When Sc₃SnB (Pm-3m) is calculated with r2SCAN meta-GGA, the R(450 nm) is 50 %, the R(550 nm) is 45 %, the R(633 nm) is 46 % and the R(650 nm) is 47 %.

We ran r2SCAN meta-GGA on Ba6PdAg2Au (P21/c) and found that its Ba 5p electron count per atom (filled states) is 6.0, its mean energy of the filled barium 5p states measured from the Fermi level is -14.43 eV, its Pd 4d electron count per atom (filled states) is 9.7, its mean energy of the filled palladium 4d states measured from the Fermi level is -3.01 eV, its Ag 4d electron count per atom (filled states) is 9.9 and its mean energy of the filled silver 4d states measured from the Fermi level is -4.78 eV.

We ran r2SCAN meta-GGA on YbIn (Pm-3m) and found that its real part of the dielectric function at 633 nm is 3.2 and its ε″(633 nm) is 18.

When Ca₂OsO₆ (P4₂/mnm) is calculated with r2SCAN meta-GGA, the volumetric mass density is 4.93 g/cm3, the energy relative to the most stable decomposition products is -6 meV/atom and the atomization energy per atom is 5.32 eV atom⁻¹.

We ran r2SCAN meta-GGA on NbIr3 (Pm-3m) (at 300 K) and found that its cutoff frequency for 50% of the phonon heat transport is 123 cm-1 and its cutoff frequency for 90% of the phonon heat transport is 165 cm-1.

When SnF₃(111) (Fm-3m) deposited on SrAu₂O₄(100) (I4₁/a) is calculated with r2SCAN+rVV10, the work of separation is 1.63 J/m^2, the shortest interfacial contact distance is 2.02 Å and the interface dipole is 0.0866 eV.

When KNb₁₃O₃₃ (C2/m) is calculated with r2SCAN meta-GGA, the distance to the convex hull is 4 meV/atom, the atomization energy per atom is 6.67 eV atom⁻¹ and the volumetric mass density is 4.41 g/cm3.

When Sc₂GeSe₄ (Fd-3m) is calculated with DFT-LDA, the average volume per atom is 25 Å^3/atom.